When La8Co3Ir (Cm) is calculated with DFT (r2SCAN), the La 5d contribution to N(E_F) in states per eV per La atom is 0.71, the La 4f contribution to N(E_F) in states per eV per La atom is 0.067, the Co 3d contribution to N(E_F) in states per eV per Co atom is 0.23 and the Ir 5d contribution to N(E_F) in states per eV per Ir atom is 0.10.
When SrAl2Ge2 (I4/mmm) is calculated with DFT (r2SCAN), the Sr 4d contribution to N(E_F) in states per eV per Sr atom is 0.11, the Al 3p contribution to N(E_F) in states per eV per Al atom is 0.036, the Ge 4s contribution to N(E_F) in states per eV per Ge atom is 0.015 and the Ge 4p contribution to N(E_F) in states per eV per Ge atom is 0.13.
When YMgPt4Ga2 (R-3m) is calculated with DFT (r2SCAN), the Y 4d contribution to N(E_F) in states per eV per Y atom is 0.73, the Pt 5d contribution to N(E_F) in states per eV per Pt atom is 0.23, the Ga 4s contribution to N(E_F) in states per eV per Ga atom is 0.066 and the Ga 4p contribution to N(E_F) in states per eV per Ga atom is 0.40.
We ran DFT (r2SCAN) on SrIrAl4Si2 (P4/mmm) and found that its Sr 4d contribution to N(E_F) in states per eV per Sr atom is 0.15, its Ir 5d contribution to N(E_F) in states per eV per Ir atom is 0.12, its Al 3p contribution to N(E_F) in states per eV per Al atom is 0.21 and its Si 3p contribution to N(E_F) in states per eV per Si atom is 0.16.
We ran DFT (r2SCAN) on SmAgSi (P-62m) and found that its Sm 5d contribution to N(E_F) in states per eV per Sm atom is 0.21, its Ag 4d contribution to N(E_F) in states per eV per Ag atom is 0.021 and its Si 3p contribution to N(E_F) in states per eV per Si atom is 0.12.
We ran DFT (r2SCAN) on Cr3Ga4 (C2/m) and found that its Cr 3d contribution to N(E_F) in states per eV per Cr atom is 0.53, its Ga 4s contribution to N(E_F) in states per eV per Ga atom is 0.066 and its Ga 4p contribution to N(E_F) in states per eV per Ga atom is 0.17.
When Sc4PdCu3 (P4/mmm) is calculated with DFT (r2SCAN), the Sc 3d contribution to N(E_F) in states per eV per Sc atom is 0.80, the Pd 4d contribution to N(E_F) in states per eV per Pd atom is 0.18 and the Cu 3d contribution to N(E_F) in states per eV per Cu atom is 0.12.
We ran DFT (r2SCAN) on CaMgPd2 (P4/mmm) and found that its Ca 3d contribution to N(E_F) in states per eV per Ca atom is 0.39 and its Pd 4d contribution to N(E_F) in states per eV per Pd atom is 0.15.
We ran DFT (r2SCAN) on Ca2Ag3Sn (Fmmm) and found that its Ca 3d contribution to N(E_F) in states per eV per Ca atom is 0.29, its Ag 4d contribution to N(E_F) in states per eV per Ag atom is 0.035, its Sn 5s contribution to N(E_F) in states per eV per Sn atom is 0.038 and its Sn 5p contribution to N(E_F) in states per eV per Sn atom is 0.62.
We ran DFT (r2SCAN) on Y2NiIr3Si4 (P-4m2) and found that its Y 4d contribution to N(E_F) in states per eV per Y atom is 0.63, its Ni 3d contribution to N(E_F) in states per eV per Ni atom is 0.44, its Ir 5d contribution to N(E_F) in states per eV per Ir atom is 0.43 and its Si 3p contribution to N(E_F) in states per eV per Si atom is 0.32.
We ran DFT (r2SCAN) on Ni5IrZn6 (Cmmm) and found that its Ni 3d contribution to N(E_F) in states per eV per Ni atom is 0.58, its Ir 5d contribution to N(E_F) in states per eV per Ir atom is 0.34 and its Zn 3d contribution to N(E_F) in states per eV per Zn atom is 0.011.
When Mg2Rh4AlSi (P4/mmm) is calculated with DFT (r2SCAN), the Rh 4d contribution to N(E_F) in states per eV per Rh atom is 0.24, the Al 3p contribution to N(E_F) in states per eV per Al atom is 0.11 and the Si 3p contribution to N(E_F) in states per eV per Si atom is 0.13.